Calculated properties

At the r2SCAN+rVV10 level, YAgTe2 (space group P3m1) shows a formation enthalpy of -1.05 eV per atom.
At the r²SCAN level, MgAs₄ (space group #92) shows a total magnetic moment per atom of 0.00 μB/atom.